Computed values

PBEsol+DMFT predicts that Hf₄MoTi (space group Amm2, no. 38) (pressure: 8 GPa) has an electronic heat capacity coefficient γ of 18.204 mJ/(mol K²). r²SCAN+rVV10 predicts that amorphous Si68Ca32 oxynitride with 23% N (remark: a learned potential made the glass) has a vibrational entropy at 300 K of 1.83 k_B per atom and a zero-point energy of 93.9 meV/atom. r²SCAN+U predicts that CuMg₁₄O₁₆V (space group Pmmm, no. 47) has an energy above hull of 58 meV/atom, a states at Fermi level of 0.05 per eV per atom, an unenhanced Sommerfeld coefficient of 3.8 mJ/(mol K²) and a density of 3.93 g/cm³. r²SCAN+rVV10 predicts that CuAsTe3 (space group Cmc21) has a vibrational entropy (50 K) of 43.0 J/(mol K), a vibrational entropy (100 K) of 100.0 J/(mol K), a vibrational entropy (200 K) of 176.5 J/(mol K), a vibrational entropy (298 K) of 224.5 J/(mol K), a vibrational entropy (600 K) of 310.5 J/(mol K) and a vibrational entropy (1000 K) of 374.0 J/(mol K). r2SCAN gives LaNi2Al3 (space group Cmcm) an energy above hull of 0.0 meV/atom, a cohesive energy of 4.66 eV/atom, a states at Fermi level of 0.42 per eV per atom, an unenhanced Sommerfeld coefficient of 5.94 mJ/(mol K²) and a density of 5.54 g/cm³. r²SCAN+rVV10 gives AgBi₆Ir (space group C2/m, no. 12) an energy above hull of 112 meV/atom, a cohesive energy of 3.17 eV/atom, a states at Fermi level of 0.44 per eV per atom, an unenhanced Sommerfeld coefficient of 8.24 mJ/(mol K²), a density of 10.65 g/cm³ and a formation energy with spin-orbit coupling of 0.118 eV/atom. r²SCAN+U gives AlCoGaO₄ (space group P4₁22, no. 91) an isochoric heat capacity (50 K) of 9.1 J/(mol K), an isochoric heat capacity (100 K) of 37.1 J/(mol K), an isochoric heat capacity (200 K) of 92.4 J/(mol K), an isochoric heat capacity (298 K) of 125.3 J/(mol K), an isochoric heat capacity (600 K) of 158.9 J/(mol K) and an isochoric heat capacity (1000 K) of 168.7 J/(mol K). PBEsol+DMFT gives the (110) surface of Zr2FePd (space group P4/mmm) (6.8 Å film) an electronic heat capacity coefficient γ of 12.844 mJ/(mol K²). r²SCAN+U gives CuNiV4O12 (space group C2) a vibrational entropy (50 K) of 29 J/(mol K), a vibrational entropy (100 K) of 97 J/(mol K), a vibrational entropy (200 K) of 241 J/(mol K), a vibrational entropy (298 K) of 358 J/(mol K), a vibrational entropy (600 K) of 617 J/(mol K) and a vibrational entropy (1000 K) of 833 J/(mol K). r2SCAN gives In₃LaRhZn (space group Pmma, no. 51) an energy above hull of 0.0 meV/atom, a cohesive energy of 3.62 eV/atom, a states at Fermi level of 0.34 per eV per atom, an unenhanced Sommerfeld coefficient of 4.80 mJ/(mol K²) and a density of 8.19 g/cm³. r2SCAN gives Ta6VPt (space group Pm-3) an energy above hull of 16 meV/atom, a cohesive energy of 7.53 eV/atom, a states at Fermi level of 0.82 per eV per atom, an unenhanced Sommerfeld coefficient of 15.44 mJ/(mol K²), a density of 16.06 g/cm³ and a formation energy with spin-orbit coupling of -0.272 eV/atom. r2SCAN predicts that AlMoTi₃ (space group Cmcm, no. 63) has an energy above hull of 24 meV/atom, a cohesive energy of 4.92 eV/atom, a states at Fermi level of 0.96 per eV per atom, an unenhanced Sommerfeld coefficient of 11.25 mJ/(mol K²) and a density of 5.48 g/cm³. r2SCAN predicts that LiAg3Ru2O6 (space group C2/m) has a vibrational entropy (50 K) of 25 J/(mol K), a vibrational entropy (100 K) of 79 J/(mol K), a vibrational entropy (200 K) of 184 J/(mol K), a vibrational entropy (298 K) of 270 J/(mol K), a vibrational entropy (600 K) of 454 J/(mol K) and a vibrational entropy (1000 K) of 601 J/(mol K). Measurements on C (Fd-3m) find a linear thermal expansion coefficient of 1 10⁻⁶/K (diamond, 298 K), a Grüneisen parameter of 1.1 (diamond, derived from expansion, compressibility and heat capacity), a heat capacity of 6.113 J/(mol K) (diamond, 298 K) and a standard entropy of 2.38 J/(mol K) (diamond, 298.15 K). PET-OMAD-S (machine-learned potential) gives diamond (C) a mean linear thermal expansion coefficient at 300 K of 1.263 10⁻⁶/K, a mean Grüneisen parameter at 300 K of 0.834, a heat capacity at constant pressure at 300 K of 6.519 J/(mol K) and an entropy at 298.15 K of 2.455 J/(mol K). r²SCAN, harmonic gives NSY₂ (space group R3̄m, no. 166) a vibrational entropy at 298 K by r2SCAN of 100.0 J/(mol K), a highest phonon at Γ without the LO shift by r2SCAN of 389 cm⁻¹, a most imaginary phonon (negative, or 0 if there is none) by r2SCAN of 0 cm⁻¹, a lowest optical phonon at Γ (negative if imaginary) by r2SCAN of 148 cm⁻¹, a mean phonon frequency by r2SCAN of 241 cm⁻¹ and a zero-point energy by r2SCAN of 44.8 meV per atom. r2SCAN predicts that fluorite-type PtSn₂ (space group Fm3̄m, no. 225) has an isochoric heat capacity (50 K) of 35.7 J/(mol K), an isochoric heat capacity (100 K) of 60.0 J/(mol K), an isochoric heat capacity (200 K) of 70.5 J/(mol K), an isochoric heat capacity (298 K) of 72.9 J/(mol K), an isochoric heat capacity (600 K) of 74.4 J/(mol K) and an isochoric heat capacity (1000 K) of 74.7 J/(mol K).